Simulation summary

- A15 W$_{3}$Si (Pm$\bar{3}$n, no. 223): r²SCAN calculated density 16.22 g/cm³, ΔE vs. competing phases 64 meV atom⁻¹, cohesive energy 7.20 eV atom⁻¹, N(E$_{F}$) 0.38 per eV per atom; vs observed: density 16.2 g/cm³ (X-ray)
- amorphous Ta51Ba25Si17Zr7 oxide: r2SCAN+rVV10 (remark: a learned potential made the glass) mass density (ρ) 6.242 g/cm³, Young modulus 71.019 GPa, ⟨CN_cation⟩ 6.005, bond length (mean) 2.221 angstrom, formation energy per atom -3.179 eV atom⁻¹